First-principles data

NiTi3Sn2(PO4)6 (R3)
functional: r2SCAN+U and HSE06
remark: signs depend on the cell's orientation
piezoelectric charge constant (d11): -0.1 pC/N
piezoelectric charge constant (d14): 0.0 pC/N
piezoelectric charge constant (d15): -5.2 pC/N
piezoelectric charge constant (d22): 0.5 pC/N
piezoelectric charge constant (d31): -2.4 pC/N
piezoelectric charge constant (d33): -4.4 pC/N

LaScGe3 (P63/mmc)
functional: r2SCAN meta-GGA
L* (CIELAB colour): 75
CIE 1976 a* coordinate: 3
CIELAB b*: -1
metric chroma C*ab: 3

Mg2SnPbS2Se2 (Cm), +2% uniaxial strain along [001], other dimensions held
functional: DFT (PBEsol)
remark: without LO-TO splitting
highest Γ-point phonon frequency: 248 cm⁻¹

CoPt3Ni2Si3 (Imm2), ε = +1.5% along [001], all other strain components zero
functional: HISS
theoretical band gap: 0.00 eV